{"formula": "YSc2Pd4In", "sg": "R-3m", "xc": "r2SCAN+D3(BJ)", "density of states within about 0.2 eV of the Fermi level [states/eV per atom]": 0.510}
{"formula": "MnGa2I8", "sg": "C2/m", "xc": "r2SCAN+U+rVV10", "distance to the next valence band of its spin [eV]": 0.00}
{"formula": "InAl3N4", "sg": "Cm", "case": "Mn on In's site, in equilibrium with the phases into which the crystal would decompose", "xc": "r2SCAN with HSE06 band edges", "formation energy with Fermi level at valence band top (charge +2) [eV]": -2.06, "formation energy with Fermi level at valence band top (charge -1) [eV]": 2.80}
{"formula": "Mg3Au2Sn", "sg": "P4/mmm", "xc": "r2SCAN", "mean Bader basin volume (Mg) [Å³]": 6.3, "mean Bader basin volume (Au) [Å³]": 31.1, "mean Bader basin volume (Sn) [Å³]": 36.2}
{"formula": "PdSi4P4", "sg": "P1", "case": "at 600 kelvin", "xc": "r2SCAN", "frequency below which heat is carried (50%) [cm-1]": 61, "frequency below which heat is carried (90%) [cm-1]": 137}
{"formula": "Gd2V2O7", "sg": "Fd-3m", "xc": "r2SCAN", "site moments (V) [μB]": 0.84}
{"formula": "Rb2BaNp2S7", "sg": "I4/mmm", "xc": "r2SCAN+rVV10", "sizes of spin moments (with spin-orbit coupling, Np) [μB]": 2.08}
{"formula": "AgAsF6", "sg": "Fm-3m", "xc": "r2SCAN", "volume [Å³ per atom]": 18.1}
{"formula": "Mg2CdSe3", "sg": "Cc", "case": "holes", "xc": "HSE06 with spin–orbit coupling", "Seebeck coefficient at 300 K (doping 1e+18 per cm³) [μV/K]": 567, "Seebeck coefficient at 300 K (doping 1e+19 per cm³) [μV/K]": 370, "Seebeck coefficient at 300 K (doping 1e+20 per cm³) [μV/K]": 187, "Seebeck coefficient at 300 K (doping 1e+21 per cm³) [μV/K]": 63}
{"formula": "CsCuScF6", "sg": "Imma", "xc": "r2SCAN+U", "electrons per atom (filled shells, F 2p)": 5.7, "band centre from the valence band top (filled shells, F 2p) [eV]": -3.04}
{"formula": "AgCuF6", "sg": "P312", "xc": "AM05+U", "remark": "doubtful: the cell isn't fully relaxed", "net moment [μB per atom]": 0.00}
{"formula": "C16H15AgN4O3S", "sg": "P-1", "xc": "r2SCAN+rVV10", "elastic constant (C44) [GPa]": 4.1, "elastic constant (C55) [GPa]": 7.8, "elastic constant (C66) [GPa]": 6.3, "elastic constant (C14) [GPa]": 0.5, "elastic constant (C15) [GPa]": 2.9, "elastic constant (C16) [GPa]": -2.4}